Calculated properties

Crystal, Symmetry, Theory, Result
Nb (niobium), "Im3̄m, cubic", r²SCAN, average QTAIM atomic volume of Nb 18.0 Å3
LaSc₂Zr, "R3m, rhombohedral", r²SCAN, average QTAIM atomic volume of La 33.9 Å3; average QTAIM atomic volume of Sc 18.9 Å3; average QTAIM atomic volume of Zr 35.0 Å3
LaZn2Ga5, Immm, r²SCAN, average QTAIM atomic volume of La 24.0 Å3; average QTAIM atomic volume of Zn 16.6 Å3; average QTAIM atomic volume of Ga 19.0 Å3
YGeF₇, "P2₁/c, monoclinic", r²SCAN, average QTAIM atomic volume of Y 11.8 Å3; average QTAIM atomic volume of Ge 5.4 Å3; average QTAIM atomic volume of F 13.9 Å3
CoFe3Cr2(PO4)6, R3, r2SCAN+U, average QTAIM atomic volume of Co 7.7 Å3; average QTAIM atomic volume of Fe 7.5 Å3; average QTAIM atomic volume of Cr 8.8 Å3; average QTAIM atomic volume of P 2.8 Å3; average QTAIM atomic volume of O 14.7 Å3
Y₂Cu₃In, "Fmmm, orthorhombic", r²SCAN, average QTAIM atomic volume of Y 16.3 Å3; average QTAIM atomic volume of Cu 20.4 Å3; average QTAIM atomic volume of In 27.3 Å3
Mn₄GaSnC₂, "P6̄m2, hexagonal", r²SCAN, average QTAIM atomic volume of Mn 10.1 Å3; average QTAIM atomic volume of Ga 17.3 Å3; average QTAIM atomic volume of Sn 21.6 Å3; average QTAIM atomic volume of C 10.0 Å3
Ir₉In₅B₄, "P6̄2m, hexagonal", r²SCAN, average QTAIM atomic volume of Ir 18.2 Å3; average QTAIM atomic volume of In 18.3 Å3; average QTAIM atomic volume of B 6.1 Å3